Calculated properties

| Compound | Symmetry | Case | Theory | Share of the lattice thermal conductivity that is tunnelling between modes at 300 K by the Boltzmann equation in r2SCAN, with one element's mass changed [%] | Share of the heat-carrying phonons' scattering that is by four-phonon collisions at 300 K by the Boltzmann equation in r2SCAN, with one element's mass changed [%] | Free path beyond which half of the heat is carried at 300 K by the Boltzmann equation in r2SCAN, with one element's mass changed [nm] | Lattice thermal conductivity along a at 300 K by the Boltzmann equation in r2SCAN, with one element's mass changed [W/(m K)] | Lattice thermal conductivity along b at 300 K by the Boltzmann equation in r2SCAN, with one element's mass changed [W/(m K)] | Lattice thermal conductivity along c at 300 K by the Boltzmann equation in r2SCAN, with one element's mass changed [W/(m K)] |
|---|---|---|---|---|---|---|---|---|---|
| zincblende MgTe | - | temperature: 300, mass of: Mg, mass: 112.4 | Boltzmann equation in r2SCAN, with Mg's mass set to 112.4 | 1.00 | 17.0 | 104.5 | 9.21 | 9.21 | 9.21 |
| ZnSiSb₂ | #122 | temperature: 300, mass of: Zn, mass: 200.0 | Boltzmann equation in r2SCAN, with Zn's mass set to 200 | 0.93 | 9.3 | 356.0 | 7.76 | 7.76 | 7.82 |
| GaKSi₇Te₁₂ | #1 | temperature: 300, mass of: K, mass: 133.0 | Boltzmann equation in r2SCAN, with K's mass set to 133 | 33.46 | 24.3 | 14.9 | 0.24 | 0.26 | 0.23 |
| chalcopyrite ZnSiAs₂ | - | temperature: 300, mass of: Si, mass: 65.4 | Boltzmann equation in r2SCAN+rVV10, with Si's mass set to 65.4 | 0.88 | 8.4 | 286.3 | 23.03 | 23.03 | 22.48 |
| AlGeO₃ | #162 | temperature: 300, mass of: Ge, mass: 300.0 | Boltzmann equation in r2SCAN, with Ge's mass set to 300 | 1.18 | 1.8 | 340.4 | 35.03 | 35.03 | 27.57 |
| K2Zn3SiAs4 | C222 | temperature: 300, mass of: Zn, mass: 9.0 | Boltzmann equation in r2SCAN, with Zn's mass set to 9 | 13.05 | 16.3 | 9.0 | 2.62 | 0.83 | 2.59 |
| RaLa2Al2O7 | I4/mmm | temperature: 300, mass of: Ra, mass: 87.6 | Boltzmann equation in r2SCAN, with Ra's mass set to 87.6 | 9.76 | 13.3 | 52.0 | 5.69 | 5.69 | 5.14 |
| CsSnBi | Imm2 | temperature: 300, mass of: Cs, mass: 23.0 | Boltzmann equation in r2SCAN, with Cs's mass set to 23 | 15.38 | 20.8 | 16.2 | 0.37 | 0.36 | 0.35 |